Calculated properties

Formula & Symmetry & Case & Theory & Remark & Result \\
\hline
Pb$_{2}$Te$_{3}$ & C2/c & - & r2SCAN and r2SCAN+rVV10 & - & electronic permittivity 19.5; ionic permittivity 57.9; refractive index 4.42; birefringence 0.516; reflectance below the gap 0.398; electronic polarisability 35.0 Å³ per formula unit \\
In$_{0.5}$Al$_{0.5}$As/In$_{0.5}$Al$_{0.5}$As$_{0.625}$Sb$_{0.375}$ interface (substrate: In$_{0.5}$Al$_{0.5}$As$_{0.625}$Sb$_{0.375}$(001)) & - & - & HSE06 + SOC & - & electron barrier from the first layer into the second 0.160 eV; hole barrier from the first layer into the second -0.216 eV; calculated first layer's gap 1.10 eV; calculated second layer's gap 1.05 eV \\
Tl$_{2}$RhF$_{8}$ & C2/m & - & r2SCAN & - & field gradient Vzz (Tl) -14.2 ×10²¹ V/m²; field gradient's asymmetry (Tl) 0.45; field gradient Vzz (Rh) -9.56 ×10²¹ V/m²; field gradient's asymmetry (Rh) 0.50 \\
AsS$_{2}$ & P2$_{1}$ & $\mathrm{Cl_{S}}$ center, site 2a at 0.32 0.51 0.44 & r2SCAN+rVV10 with HSE06 band edges & - & emission width at 300 K (electron capture at charge 0) 0.42 eV \\
NiRhPt$_{6}$ & P4/mmm & - & r2SCAN & - & mean Bader charge (Ni) 0.53 e; mean Bader charge (Rh) 0.32 e; mean Bader charge (Pt) -0.14 e \\
Fe$_{3}$(BO$_{3}$)$_{2}$ & Pnnm & - & r2SCAN+U & - & formation energy -2.0 eV per atom \\
Ba$_{2}$MgSnS$_{5}$ & Cmc2$_{1}$ & - & r2SCAN+rVV10 & - & bulk modulus 42 GPa \\
TiMnCo$_{6}$ & P4/mmm & +1.5% biaxial strain in the (001) plane, other dimensions held & PBEsol & doubtful & density of states within about 0.2 eV of the Fermi level 1.112 states/eV per atom; spin polarisation near the Fermi level -44.16 %; largest spin moment on one atom 2.177 μB; energy relative to the unstrained cell 3.585 meV/atom; mean in-plane stress, positive in tension 3.808 GPa \\